Q: What does DFT-r2SCAN give for hexagonal K5V3Cl12 [P-62m]?
A: The Curie temperature is 15 K, the mean field temperature is 99 K, the Curie Weiss temperature is 99 K and the magnon bandwidth is 39 meV.

Task: estimate the DFT-r2SCAN result for SrNbSi2O7 [C2].
Answer: Curie temperature 8.7 K, mean field temperature 12 K, Curie Weiss temperature 12 K, magnon bandwidth 12 meV, spin wave stiffness 28 meV Å² and exchange stiffness 0.08 pJ/m